Simulation summary

formula, space group, case, functional, result
indium palladium arsenide InPd₅As, P4/mmm, -, PBEsol, softest optical mode frequency at q = 0 (negative if unstable) 90.29 1/cm
Mo-Rh-Ni compound Mo₃Rh₂Ni, P6̄m2, -, HSEsol, softest optical mode frequency at q = 0 (negative if unstable) 70.91 1/cm
YCdNS, R3̄m, -, rVV10, softest optical mode frequency at q = 0 (negative if unstable) 43.12 1/cm
magnesium lutetium nitride MgLu₃N, Pm3̄m, -, MACE-MPA-0 (machine-learned potential), softest optical mode frequency at q = 0 (negative if unstable) 80.99 1/cm
C₃IN, P2₁/m, at 1.5 GPa, LDA, softest optical mode frequency at q = 0 (negative if unstable) 43.71 1/cm
Ag-Hg compound Ag₄Hg, Immm, -, PET-MAD-S 1.6 (machine-learned potential), softest optical mode frequency at q = 0 (negative if unstable) 47.86 1/cm
C₅P₄, R3c, at 0.5 GPa, rVV10, softest optical mode frequency at q = 0 (negative if unstable) 37.28 1/cm
SiBr₂Cl, C2/m, at 1 GPa, BEEF-vdW, softest optical mode frequency at q = 0 (negative if unstable) 23.10 1/cm
Mg3Co2Ga, P4/mmm, -, SevenNet-l3i5 (machine-learned potential), softest optical mode frequency at q = 0 (negative if unstable) 89.80 1/cm
Bi₂GeSb₂Te₇, P3̄m1, -, r²SCAN+rVV10, softest optical mode frequency at q = 0 (negative if unstable) 13.99 1/cm
cesium potassium rhodium hydride Cs₂KRhH₆, Fm3̄m, -, PBEsol, softest optical mode frequency at q = 0 (negative if unstable) 68.19 1/cm
niobium vanadium aluminum nitride Nb₂VAlN₂, Imm2, -, PBEsol, softest optical mode frequency at q = 0 (negative if unstable) 108.8 1/cm; electron-phonon coupling strength λ 0.800; average distance an electron travels between collisions at 300 K 2.023 nm
potassium scandium chloride K₃ScCl₆, R3̄, +0.8% uniaxial strain along [0001], HSE12, softest optical mode frequency at q = 0 (negative if unstable) 54.18 1/cm
thortveitite-type In₂Ge₂O₇, -, +0.5% biaxial strain in the (001) plane, r2SCAN, softest optical mode frequency at q = 0 (negative if unstable) 31.26 1/cm; direction-averaged optical dielectric constant 3.592; orientationally averaged refractive index in the long-wavelength limit 1.895
Cu-Sn compound Cu₇Sn, Fm3̄m, -, r2SCAN, softest optical mode frequency at q = 0 (negative if unstable) 80.54 1/cm
calcium gold phosphide CaAu₂P, Cm, -, PBEsol, softest optical mode frequency at q = 0 (negative if unstable) 47.12 1/cm
Mn2OsSi, Pmmm, +2.4% biaxial strain in the (100) plane, MACE-MPA-0 (machine-learned potential), softest optical mode frequency at q = 0 (negative if unstable) 44.16 1/cm
La-Pd-Cu compound La₂PdCu, P4/mmm, -, PBEsol, softest optical mode frequency at q = 0 (negative if unstable) 49.46 1/cm
lanthanum magnesium zinc nitride La₂MgZnN, P4/mmm, at 1.5 GPa, HSE06, softest optical mode frequency at q = 0 (negative if unstable) -72.87 1/cm
Mg-Ir compound MgIr₃, Imm2, "-2.25% biaxial strain in the (001) plane, other dimensions held", PET-OMat-S (machine-learned potential), softest optical mode frequency at q = 0 (negative if unstable) 127.0 1/cm
cesium indium selenide CsInSe₂, I4̄m2, on the lattice of CsInTe2, HSE06, softest optical mode frequency at q = 0 (negative if unstable) 20.86 1/cm
CaPtCN, P4/nmm, -, PBEsol, softest optical mode frequency at q = 0 (negative if unstable) -104.9 1/cm
Cs2PbCl2At2, I4/mmm, -, PET-MAD-S 1.6 (machine-learned potential), softest optical mode frequency at q = 0 (negative if unstable) 28.84 1/cm
NaLiHgF6, P312, -, HSE06, softest optical mode frequency at q = 0 (negative if unstable) -759.4 1/cm